ScZr6Fe2 (space group C2/m, no. 12) by r2SCAN -> mean Bader charge (Sc) 1.33 e, mean Bader charge (Zr) 0.37 e, mean Bader charge (Fe) -1.79 e
Pt7GaGe2 (space group I4/mmm, no. 139) by r2SCAN -> mean Bader charge (Pt) -0.39 e, mean Bader charge (Ga) 1.03 e, mean Bader charge (Ge) 0.85 e
YMg2Ti3S8 (space group R-3m) by r2SCAN -> mean Bader charge (Y) 2.03 e, mean Bader charge (Mg) 1.68 e, mean Bader charge (Ti) 1.75 e, mean Bader charge (S) -1.33 e
SmNiGe (space group Pnma, no. 62) by r2SCAN -> mean Bader charge (Sm) 1.49 e, mean Bader charge (Ni) -0.59 e, mean Bader charge (Ge) -0.89 e
Sr3In2(SeO3)6 (space group R-3c, no. 167) by r2SCAN -> mean Bader charge (Sr) 1.71 e, mean Bader charge (In) 2.05 e, mean Bader charge (Se) 2.05 e, mean Bader charge (O) -1.19 e
titanium monosilicide (space group Cmcm, no. 63) by r2SCAN -> mean Bader charge (Ti) 1.25 e, mean Bader charge (Si) -1.25 e
Na2CaSnAs2 (space group Pmc21, no. 26) by r²SCAN+rVV10 -> mean Bader charge (Na) 0.81 e, mean Bader charge (Ca) 1.41 e, mean Bader charge (Sn) 0.09 e, mean Bader charge (As) -1.56 e
Ag2Zn2Al3 (space group C2/m, no. 12) by r2SCAN -> mean Bader charge (Ag) -0.52 e, mean Bader charge (Zn) -0.21 e, mean Bader charge (Al) 0.49 e